B3NP2 in Imm2 by GGA-PBEsol → cell volume (Z = 2) 114.2 Å³
MgMo3Se4 (magnesium molybdenum selenide) in P-1 by r²SCAN → cell volume 669.4 Å³, number of formula units Z 4, volume per atom 20.92 Å³
α-Hg3S2Cl2 in I2_13 by r2SCAN+rVV10 → cell volume 714.8 Å³, number of atoms in the cell 28, volume per atom 25.53 Å³
Ba2NiCrO6 in Fm-3m by r2SCAN+U → cell volume 492.8 Å³, number of atoms in the cell 40, volume per atom 12.32 Å³
K4NaAg3O4 in I-42m by WC → cell volume (24 atoms) 403.6 Å³, volume per atom 16.82 Å³
wurtz-stannite Cu2MgSiS4 by optB88-vdW → cell volume (16 atoms) 304.6 Å³
yttrium orthosilicate in P2_1/c by r2SCANh → cell volume (32 atoms) 397.4 Å³, volume per atom 12.42 Å³
In2Ga3As2Bi3 in Imm2 by GGA-PBEsol → cell volume 604.1 Å³, number of formula units Z 2, volume per atom 30.21 Å³
Cs2AgAlF6 (cesium silver aluminum fluoride) in P4/mmm by r²SCAN → cell volume (10 atoms) 172.2 Å³
Sc3In3TiSe8 in R-3m by BEEF-vdW → cell volume (hexagonal axes, 45 atoms) 1225 Å³
Ca3SiO in Imma by MS-B86bl → cell volume (20 atoms) 433.9 Å³
Ge9Si in R3m by GFN1-xTB (tight binding) → cell volume (hexagonal axes) 724.0 Å³, number of formula units Z 3
Cs7BaPd4I24 in Fmm2 by HSEsol → cell volume (Z = 4) 5733 Å³
Cu-Cd-Sn-Bi compound Cu2CdSnBi2 in P-4m2 by GGA-PBEsol → cell volume 137.2 Å³, number of atoms in the cell 6
MnFeSi2 in P21 by PET-OMat-S (machine-learned potential) → cell volume (8 atoms) 89.58 Å³
Zr4Ti3Ge2C6 in P63/mmc by GGA-PBEsol → cell volume 389.1 Å³, number of atoms in the cell 30
Sc4CBi2N in P-3m1 by r²SCAN → cell volume (Z = 1) 146.2 Å³
Ir4Si3As2Te3 in P1 by r2SCAN+rVV10 → cell volume 451.9 Å³, number of atoms in the cell 24, volume per atom 18.83 Å³
Co2ReCrO6 (cobalt rhenium chromium oxide) in R3 by PBE+U → cell volume (hexagonal axes) 319.8 Å³, number of atoms in the cell 30
Ga2Si2O7 in Fd-3m by MACE-MPA-0 (machine-learned potential) → cell volume 782.4 Å³, number of formula units Z 8
Cu-Mg compound Cu3Mg in Pm-3m by DFT-LDA → cell volume (Z = 1) 48.53 Å³
GaAlSb2 (gallium aluminum antimonide) in I-42d by r2SCAN+rVV10 → cell volume 461.1 Å³, number of formula units Z 4
HfPdNiCu in Pmmm by MS-PBEl → cell volume 56.51 Å³, number of formula units Z 1, volume per atom 14.13 Å³
YPd2Si in Pnma by r²SCAN → cell volume (16 atoms) 280.3 Å³
CsBaCaH3S in P4/nmm by r²SCAN → cell volume 352.1 Å³, number of formula units Z 2
K3O4Br in I4/mmm by HSEsol → cell volume (Z = 2) 349.3 Å³
zinc-blende SrO in F-43m by r2SCAN+SOC → cell volume 174.1 Å³, number of atoms in the cell 8
SrTiSiO5 in C2/c by r²SCAN → cell volume 389.4 Å³, number of atoms in the cell 32
SrSn2S3 (strontium tin sulfide) in P-3m1 by PET-MAD-S 1.6 (machine-learned potential) → cell volume 155.0 Å³, number of formula units Z 1
Ta-Rh-Cu compound TaRhCu4 in F-43m by PET-OMat-S (machine-learned potential) → cell volume 309.9 Å³, number of atoms in the cell 24
Ga2Se2Te in I4_1md by GGA-PBEsol → cell volume (Z = 4) 563.4 Å³
Nb-W compound Nb3W2 in C2/m by MACE-MPA-0 (machine-learned potential) → cell volume (20 atoms) 345.2 Å³, volume per atom 17.26 Å³